According to DFT-PBE, BPt$_2$U in P6$_2$22 has a volume of the unit cell (Z = 3) of 202.1 Å³.

According to PET-OMat-S (machine-learned potential), Al$_6$YZr in P$\bar{6}$m2 has a volume of the unit cell (8 atoms) of 147.3 Å³.

At the DFT-r2SCAN level, CsKFe4O7 in P63mc shows a volume of the unit cell (26 atoms) of 399.4 Å³ and a volume per atom of 15.36 Å³.

At the DFT-PBEsol level, Ac$_3$Pt in P$\bar{3}$m1 shows a volume of the unit cell (Z = 1) of 155.0 Å³.

According to DFT-r2SCAN, ordered Cs$_{0.5}$Rb$_{0.5}$CdSb$_{0.5}$As$_{0.5}$ in P1 has a volume of the unit cell (24 atoms) of 804.7 Å³.

At the MACE-MPA-0 (machine-learned potential) level, InSnY in P3m1 shows a volume of the unit cell (Z = 1) of 82.18 Å³ and a volume per atom of 27.39 Å³.

At the DFT-PBE level, Co$_6$Si$_6$Sr in Ibam shows a volume of the unit cell (52 atoms) of 676.0 Å³ and a volume per atom of 13.00 Å³.

At the DFT-r2SCAN level, Sc$_2$Se$_3$Y in P$\bar{3}$m1 shows a volume of the unit cell (Z = 1) of 129.1 Å³ and a volume per atom of 21.52 Å³.

According to DFT-r2SCAN, Al$_5$SiSr$_4$ in Amm2 has a volume of the unit cell of 587.7 Å³, a number of formula units Z of 2 and a volume per atom of 29.39 Å³.

At the DFT-PBE level, SSeZn$_2$ in R3m shows a volume of the unit cell (hexagonal axes) of 524.6 Å³ and a number of formula units Z of 6.

At the MACE-MPA-0 (machine-learned potential) level, CaNiO in P4$_2$/mmc shows a volume of the unit cell (Z = 2) of 97.19 Å³.

At the SevenNet-l3i5 (machine-learned potential) level, Au$_4$Ti in I4/m shows a volume of the unit cell of 175.1 Å³, a number of atoms in the cell of 10 and a volume per atom of 17.51 Å³.